First-principles data

Within r2SCAN, the La-Pt-Ga compound LaPtGa3 (No. 119) is found to have a total spin moment of 0.00 μB per formula unit. K(UO2)2(C2O4)2(OH)·2H2O (No. 11) was studied in r²SCAN+U, where its magnetic moment equals 0.00 μB per formula unit. the Ni-In-Ga compound Ni3InGa2 (No. 191) was studied in r2SCAN, where its net moment per formula unit equals 0.00 μB. SiSe2 (No. 137) was studied in HSE06+D3, where its magnetic moment equals 0.00 μB per formula unit. uranium palladium arsenide (UPdAs2) (No. 129) was studied in PBEsol, where its total spin moment per formula unit equals 0.00 μB. Within r2SCAN, calcium zinc silicide (Ca2Zn6Si3) (No. 189) is found to have a total spin moment of 0.00 μB per formula unit. the Sr-Ir-Co-Pt compound Sr8Ir4CoPt3 (No. 160) was studied in r2SCAN (remark: another spin order may be lower), where its magnetic moment per formula unit equals 2.23 μB. Within r2SCAN, TiAg7Cd3Al3B4 (No. 156) is found to have a magnetic moment per formula unit of 0.00 μB. ilmenite-type ZnGeO3 (R-3) was studied in r2SCAN, where its magnetic moment equals 0.00 μB per formula unit. MgFePt2 (P4/mmm) was studied in BEEF-vdW (remark: other calculations of this phase find no net moment), where its total magnetic moment equals 3.51 μB per formula unit. Ti2SiAs3 (No. 115) was studied in r2SCAN, where its magnetic moment equals 0.00 μB/formula unit. CoPtH6 (R-3) was studied in rSCAN (remark: another spin order may be lower), where its total magnetic moment equals 1.00 μB per formula unit. titanium tin oxide (Ti6Sn2O) (No. 164) was studied in r2SCAN (remark: the magnetic order is undecided), where its net moment per formula unit equals 0.00 μB. Within PBE, the Er-Ir-Sn compound ErIrSn (No. 189) (remark: 4f moments left out) is found to have a net magnetisation per formula unit of 0.00 Bohr magnetons. CsHgOF (No. 12) was studied in HSE06, where its net magnetisation per formula unit equals 0.00 Bohr magnetons. the Li-Ag-Au compound Li4Ag4Au (No. 139) was studied in r2SCAN, where its net moment per formula unit equals 0.00 μB. Within r2SCAN, the Mn-Cu-In-Al compound Mn2Cu4InAl (No. 166) is found to have a total magnetic moment of 7.85 μB/formula unit. Within r2SCAN, Rb2SrBe2H8 (R-3m) is found to have a magnetic moment of 0.00 μB per formula unit. Within r2SCAN, strontium cadmium arsenide (Sr2CdAs2) (No. 36) is found to have a net magnetic moment of 0.00 μB per formula unit. Within r2SCAN, lanthanum gadolinium actinium oxide (LaGdAc2O6) (No. 12) (remark: the magnetic order is undecided) is found to have a magnetic moment per formula unit of 0.00 μB. the Eu-In-Bi compound Eu2InBi5 (No. 139) was studied in r2SCAN (remark: not the ground state), where its magnetic moment equals 13.78 μB per formula unit. Within HSE06, Be5Si2N6 (No. 21) is found to have a total spin moment of 0.00 μB/formula unit. Within r2SCAN, manganese aluminum germanide (Mn5AlGe2) (No. 63) is found to have a magnetic moment of 15.48 μB per formula unit. SiS2 (No. 53) was studied in r2SCAN, where its net magnetisation equals 0.00 μB per formula unit. barium manganese arsenide (BaMnAs) (No. 129) was studied in r²SCAN+D3(BJ) (remark: doubtful: it relaxed to a cell whose proportions differ from the given one's by over 8%; other calculations of this phase find no net moment), where its net magnetisation equals 3.95 μB per formula unit. Within r²SCAN+rVV10, NaLaTiO4 (P4/nmm) is found to have a net moment per formula unit of 0.00 μB. BaIn2O4 (Fd-3m) was studied in r2SCAN, where its net moment per formula unit equals 0.00 μB. Within r2SCAN, manganese cobalt zinc germanide (MnCoZnGe) (No. 119) is found to have a net magnetisation of 0.00 μB per formula unit. lithium hafnium vanadium sulfide (Li3HfV2S6) (No. 12) was studied in r2SCAN, where its magnetic moment equals 0.00 μB/formula unit. Mg2CoH5 (P4/nmm) was studied in r²SCAN+rVV10, where its magnetic moment per formula unit equals 0.00 μB. rhodium titanium telluride (Rh2TiTe6) (No. 164) was studied in r²SCAN+D4, where its magnetic moment equals 0.00 μB per formula unit. Tl2Ba2CaCu2O8 (I4/mmm) was studied in SCAN (remark: in its own antiferromagnetic order), where its magnetic moment per formula unit equals 0.00 μB.